r2SCAN predicts that intermetallic ScPt7 [#225] has a unit cell volume (32 atoms) of 497.6 Å³ and a volume per atom of 15.55 Å³.
MACE-MPA-0 (machine-learned potential) gives TaCu3 [P-6m2] a volume of the unit cell of 55.45 Å³, a number of formula units Z of 1 and a volume per atom of 13.86 Å³.
HSEsol gives Cs2TiO3 [Cmcm] a unit cell volume (24 atoms) of 541.7 Å³ and a volume per atom of 22.57 Å³.
r2SCAN predicts that magnesium nickel arsenide (Mg3Ni4As4) [#71] has a conventional cell volume (Z = 2) of 326.0 Å³.
MACE-MPA-0 (machine-learned potential) gives intermetallic YZn5 [#216] a cell volume of 425.0 Å³ and a number of atoms in the cell of 24.
r2SCAN+rVV10 gives Al2CCl2 [R-3m] a unit cell volume (hexagonal axes, 15 atoms) of 253.5 Å³.
r2SCAN gives intermetallic Gd2MgZn [#225] a unit-cell volume (16 atoms) of 405.0 Å³ and a volume per atom of 25.31 Å³.
r2SCAN predicts that intermetallic ThRu2Sn [#225] has a unit cell volume of 310.1 Å³ and a number of atoms in the cell of 16.